1. C5H7N2O3PZn (space group P2_1/c): HSE06 calculated min. direct gap 4.05 eV, calculated band-gap energy (incl. SOC) 4.03 eV
2. Rb3LaP2S8 (space group P2_1): r2SCAN+rVV10 shortest P–S bond length 2.01 Å, shortest La–S bond length 2.93 Å, shortest Rb–S bond length 3.30 Å
3. TiFeP (space group P-62m): r2SCAN bulk modulus 185 GPa
4. Ta2VS6 (space group C2/m): HSE06 calculated min. direct gap 0.54 eV
5. BaIr(PO4)2 (space group C2/m): r2SCAN C44 41.7 GPa, C55 34.6 GPa, C66 41.2 GPa, C15 -16.3 GPa, C25 -14.1 GPa, C35 -13.3 GPa
6. Sr5Mo2N7 (space group P-1), electrons: r2SCAN + SOC thermopower at 600 K for a doping level of 1e+18 cm⁻³ -682 μV/K, thermopower at 600 K for a doping level of 1e+19 cm⁻³ -484 μV/K, thermopower at 600 K for a doping level of 1e+20 cm⁻³ -288 μV/K, thermopower at 600 K for a doping level of 1e+21 cm⁻³ -110 μV/K
7. HgGa4P4Se (space group R3m): r2SCAN (remark: signs depend on the cell's orientation) e15 component of the piezoelectric stress tensor 0.37 C m⁻², e22 component of the piezoelectric stress tensor 0.11 C m⁻², e31 component of the piezoelectric stress tensor 0.06 C m⁻², e33 component of the piezoelectric stress tensor 0.07 C m⁻²
8. Ge2MoO6 (space group C2/c): r2SCAN+U calculated band-gap energy 1.42 eV